Computed values

Calculations on TaSiC2 [I-42d] with DFT-PBEsol yield a unit cell volume of 192.4 Å³ and a number of formula units Z of 4.
Calculations on GaB₃As₃P [P3m1, #156] with MS1 yield a unit cell volume of 121.2 Å³, a number of atoms in the cell of 8 and a volume per atom of 15.16 Å³.
With DFT-r2SCAN, we obtain for AlNaP₂O₇ [P2₁/c, #14] a unit cell volume (Z = 4) of 479.6 Å³.
Calculations on FeIrO4 [P2/c] with DFT-r2SCAN yield a unit cell volume (Z = 2) of 123.0 Å³ and a volume per atom of 10.25 Å³.
Calculations on Ni₄MnSi₆ [I4̄2m, #121] with MACE-MPA-0 (machine-learned potential) yield a unit cell volume (22 atoms) of 297.5 Å³ and a volume per atom of 13.52 Å³.
Calculations on InZnAgS₃ [Cm, #8] with r2SCANh yield a unit cell volume of 273.3 Å³, a number of formula units Z of 2 and a volume per atom of 22.77 Å³.
With DFT-PBEsol, we obtain for GaBAs₂ [P4̄m2, #115] a unit cell volume of 71.93 Å³ and a number of formula units Z of 1.
With DFT-r2SCAN, we obtain for ScAgSe2 [P212121] a unit cell volume (16 atoms) of 357.3 Å³.
With DFT-PBEsol, we obtain for AlTa₄C₃ MAX phase a unit cell volume (16 atoms) of 201.8 Å³.
Calculations on rock salt KI with AM05 yield a unit cell volume (Z = 4) of 365.2 Å³.
Calculations on Al₂Pt₄TiSc [P4/mmm, #123] with BLYP yield a unit cell volume (Z = 1) of 133.6 Å³.
With DFT-r2SCAN, we obtain for Ir₄As₄TeSe₃ [R3, #146] a unit cell volume (hexagonal axes, 36 atoms) of 660.8 Å³.
Calculations on CuCo2O4 [Fd-3m] with PET-OMat-S (machine-learned potential) yield a unit cell volume of 534.3 Å³ and a number of formula units Z of 8.
With DFT-PBEsol, we obtain for Ga₃In₂As₂P₃ [Imm2, #44] a unit cell volume of 462.9 Å³, a number of formula units Z of 2 and a volume per atom of 23.14 Å³.
With MS2, we obtain for ilmenite BiNaO₃ [R3̄, #148] a unit cell volume (hexagonal axes) of 430.2 Å³ and a number of formula units Z of 6.
Calculations on Pd₃BaO₇ [R3̄, #148] with r2SCAN+rVV10 yield a unit cell volume (hexagonal axes) of 982.7 Å³ and a number of atoms in the cell of 66.
Calculations on C₇H₁₆ClN₃SSn [P1̄, #2] with r2SCAN+rVV10 yield a unit cell volume of 590.4 Å³, a number of atoms in the cell of 58 and a volume per atom of 10.18 Å³.
With r2SCAN+U, we obtain for MnSb₂O₆ [P321, #150] a unit cell volume (27 atoms) of 320.8 Å³.
With DFT-r2SCAN, we obtain for Al₃In₅PSb₇ [Pmm2, #25] a unit cell volume of 506.1 Å³ and a number of formula units Z of 1.
With PET-MAD-S 1.6 (machine-learned potential), we obtain for Sn2WSiO8 [R3m] a unit cell volume (hexagonal axes, 36 atoms) of 946.1 Å³.
Calculations on NaKB₂O₄ [R32, #155] with DFT-r2SCAN yield a unit cell volume (hexagonal axes) of 910.8 Å³, a number of formula units Z of 9 and a volume per atom of 12.65 Å³.
With r2SCAN+U, we obtain for SrCr2(SeO3)4 [P2/m] a unit cell volume of 266.9 Å³ and a number of formula units Z of 1.
Calculations on HfSc₂MnSe₆ [P3̄m1, #164] with r2SCAN+rVV10 yield a unit cell volume of 235.8 Å³ and a number of formula units Z of 1.
With PET-OMat-S (machine-learned potential), we obtain for ZnCd₃Se₂Te₂ [R3m, #160] a unit cell volume (hexagonal axes, 24 atoms) of 753.0 Å³.